With r2SCAN, we obtain for NaLi₃H₄ [Pm3̄m] a volume of the conventional unit cell of 78.00 Å³ and a number of formula units Z of 1.
Calculations on alpha-NaVO₃ [C2/c] with r2SCAN yield a cell volume of 553.6 Å³ and a number of atoms in the cell of 40.
Calculations on Ba3Be3As2PH3 [R3] with PET-OMAD-S (machine-learned potential) yield a volume of the unit cell (hexagonal axes) of 630.4 Å³ and a number of atoms in the cell of 36.
Calculations on ordered Hf₀.₅Zr₀.₅As₀.₅P₀.₅ [P6̄m2] with PBEsol yield a volume of the unit cell (8 atoms) of 148.5 Å³.
With r2SCAN, we obtain for Sr₆FeN₅ [P6₃/mcm] a volume of the unit cell (24 atoms) of 493.7 Å³ and a volume per atom of 20.57 Å³.
With r2SCAN, we obtain for Cs₂AgFeF₆ [Fm3̄m] a volume of the unit cell of 690.0 Å³, a number of atoms in the cell of 40 and a volume per atom of 17.25 Å³.
Calculations on ordered CuSe₀.₅Te₀.₅ [P6̄m2] with optB88-vdW yield a unit cell volume of 76.97 Å³ and a number of atoms in the cell of 4.
Calculations on HfWGeSi₃ [P4mm] with PET-OMAD-S (machine-learned potential) yield a unit cell volume of 89.52 Å³, a number of atoms in the cell of 6 and a volume per atom of 14.92 Å³.
With r2SCAN, we obtain for NbSbO₄ [C2/c] a unit cell volume (24 atoms) of 330.0 Å³.
With optB88-vdW, we obtain for WC-type MoP a volume of the conventional unit cell of 29.69 Å³ and a number of atoms in the cell of 2.
With r2SCAN, we obtain for Sr₅Si₄ [C2/m] a unit-cell volume of 531.0 Å³ and a number of atoms in the cell of 18.
Calculations on calcite-type AlBO₃ with r2SCAN yield a cell volume (hexagonal axes, 30 atoms) of 237.3 Å³.
Calculations on ZrWSi [Ima2] with PET-OMAD-S (machine-learned potential) yield a cell volume V of 195.9 Å³ and a number of atoms in the cell of 12.
With PET-OMat-S (machine-learned potential), we obtain for MnFe₂PtNi₂ [P2/m] a cell volume V (6 atoms) of 75.37 Å³.
With SevenNet-0 (machine-learned potential), we obtain for Cu₂GaFeO₄ [P6̄m2] a unit-cell volume of 184.6 Å³ and a number of formula units Z of 2.
Calculations on Ru₂CoAgAl₆ [Amm2] with PET-OMat-S (machine-learned potential) yield a unit cell volume (20 atoms) of 281.5 Å³.